DFT results

MgZnSe2 in Pmc21 by r²SCAN+rVV10 → single-crystal elastic constant C44 19.3 GPa, single-crystal elastic constant C55 17.4 GPa, single-crystal elastic constant C66 18.7 GPa
InAlAs2–amorphous Nd0.6Al0.4O1.5 interface by r²SCAN (remark: a learned potential made the glass; this method failed its lab check) → mass density of the insulator 5.481 g/cm3, ε∞ of the gate dielectric 3.560
Ag3AuSe2 in I4132, F on Se's site by HSE → (+1/0) charge transition level above the VBM 0.89 eV, (+1/0) charge transition level below the CBM 0.00 eV
ZrSnSi2O7 in No. 5 by RPA@r²SCAN → formation energy -2.85 eV atom⁻¹
Al2Ba3Ge2 in No. 12 by r²SCAN → product of resistivity and electron mean free path along the least favourable axis 77.1 ×10⁻¹⁶ Ω m²
Zn2CdRb3F9 in No. 164 by r²SCAN shifted to the HSE06 gap → photon energy hν at the 1 per micron onset of direct absorption 7.52 eV, theoretical optical absorption onset relative to Eg 1.65 eV, photon energy hν at the 10 per micron onset of direct absorption 7.85 eV, 589 nm absorption coefficient due to k-conserving transitions 0.00 per μm, ideal solar cell efficiency for a 0.5 μm thick absorber with direct absorption only 0.0 %
Al3PdRh2Hf3 in No. 189 by PET-OMat-S (machine-learned potential) (remark: without LO-TO splitting) → ω_max(Γ) 316 1/cm
ordered SrSe0.25S0.75 in No. 123, valence-band holes by HSE06 + spin-orbit coupling → maximum S²σ/τ at 600 K for abs(S) ≥ 100 μV/K 12 ×10¹⁰ W/(m K² s)
Cu2LiSi in No. 225, at a pressure of 15 GPa by DFT-LDA → lowest optical phonon frequency at Γ (imaginary shown as negative) 184.8 1/cm
YPd2Ga3 in P6/mmm, (0001) surface, ending in half a plane of Ga over YPd2 by r²SCAN → isotropic part of the surface stress tensor (positive for tension) 1.4 N/m
CuScY2 in No. 62 by r²SCAN → EFG Vzz (Cu) 3.32 ×10²¹ V/m², EFG asymmetry parameter η at the Cu site 0.39, magnitude of e²qQ/h at the Cu site 17.6 MHz, max. NQR freq. (Cu) 9.04 MHz
AgEuP4O12 in No. 14 by HSE → theoretical band gap Eg 2.28 eV